Computed values

We ran DFT-r2SCAN on ScCo7Ga16 (C2/m) and found that its conventional cell volume (Z = 2) is 748.3 Å³.